| compound | space group | case | functional | remark | result |
|---|---|---|---|---|---|
| Ti$_{5}$TaC$_{4}$ | C2/m | - | DFT (r2SCAN) | - | density 6.34 g/cc |
| CuWO$_{4}$ (copper(II) tungstate) | P$\bar{1}$ | temp. 300 K | DFT (r2SCAN) | - | κ$_{lat}$ (a axis) 4.9 W/m-K; lattice thermal conductivity κ$_{l}$ in the b direction 6.6 W/m-K; phonon thermal conductivity parallel to c 6.0 W/m-K |
| Zr$_{3}$ZnN | Cmcm | - | r2SCAN with the coupling to phonons | - | Sommerfeld constant from r2SCAN with any spin-orbit coupling correction included 12.39 mJ/(mol K²) |
| Ca2Cu3AgAs4 | P-4m2 | - | DFT (r2SCAN) | - | ħω_p 4.26 eV; √⟨v_F²⟩ 6.29 ×10⁵ m/s; electrical resistivity times electron MFP 19.2 ×10⁻¹⁶ Ω m²; lowest free-carrier plasma energy 2.22 eV; maximum plasma energy ħω_p 4.97 eV; product of bulk resistivity and mean free path (ρ$_{0λ}$) along the optimal axis 14.4 ×10⁻¹⁶ Ω m² |
| LaGaTe2 | P21/m | interstitial H, in the growth that favours it most | r2SCAN+rVV10 with HSE06 band edges | further charges may be stable | formation energy at the VBM for charge state +1 0.49 eV; formation energy at the VBM for charge state 0 1.62 eV; formation energy at the VBM for charge state -1 2.59 eV |
| Mg$_{3}$(TeO$_{3}$)$_{2}$Br$_{2}$ | C2/m | - | r2SCAN+rVV10 | - | enthalpy of formation -1.91 eV atom⁻¹ |
| Ti3IrS8 | R-3m | - | r2SCAN+rVV10 | - | geometric thickness of one layer (without vdW radii) 2.89 Å; strain ε of the layer when freed from the bulk 0.0 %; center-to-center distance between adjacent layers in the bulk 6.00 Å; shortest interatomic distance between layers 3.65 Å |
| BaAgScS$_{3}$ | Pnma | Mn on the Sc site (Mn$_{Sc}$) | r2SCAN with HSE06 band edges | - | zero-phonon line (ZPL) for electron capture at q = 0 1.36 eV |